DFT results

optB86b-vdW predicts that tetragonal Na3WO4Cl [P4/nmm] has a unit cell volume of 300.1 Å³ and a number of formula units Z of 2. AM05 predicts that cubic IrPt3 [Pm-3m] has a unit cell volume of 58.66 Å³ and a number of formula units Z of 1.